Calculated properties

formula; space group; case; functional; remark; result
V9Zn2Si16; P1; far pair; DFT (LDA); doubtful: it includes the strain energy of another functional's geometry; pair interaction energy E_int (negative values indicate attraction) 0.214 eV
glassy Si-Zr-O-N (cation ratio Si:Zr = 78:22, N/(N+O) = 0.35); -; -; r2SCAN+rVV10; a learned potential made the glass; "Cahill-Watson-Pohl minimum thermal conductivity at T = 300 K 1.2 W m-1 K-1; high-temperature k_min from the Cahill model 1.4 W m-1 K-1; compressional wave velocity 6.61 km/s; vT 3.78 km/s"
B3RhTa; Cmcm; -; DFT-r2SCAN; -; "imaginary dielectric function ε2 (interband only) at 0.5 eV 43; imaginary dielectric function ε2 (interband only) at 0.75 eV 40; imaginary dielectric function ε2 (interband only) at 1 eV 38; imaginary dielectric function ε2 (interband only) at 1.25 eV 32; imaginary dielectric function ε2 (interband only) at 1.5 eV 26; imaginary dielectric function ε2 (interband only) at 2 eV 24"
Au2CaP2Sr; Imm2; -; DFT-PBEsol; -; "transverse acoustic velocity vT in polycrystalline form 2.239 km/s; Debye temperature ΘD from the average sound velocity 267.6 K"